DFT results

r2SCAN with HSE06's opening gives the amorphous-SiO2/mostly crystalline HfO2 interface with an oxide layer of V at a dose of 10.9×10¹⁴ cations per cm² (remark: a learned potential made the glass; this method failed its lab check) a calculated Eg(slab) of 2.736 eV. r2SCAN with HSE06's opening predicts that an a-SiO2/largely crystalline HfO2 stack with a dipole layer of 50% Ag/50% Ba oxide (remark: a learned potential made the glass) has a calculated Eg(slab) of 3.568 eV.